DFT results

ZrSe5 in Cmcm, start: HSE06
functional: G0W0 from HSE06 with spin-orbit coupling
margin of the class by G0W0: 0.21 eV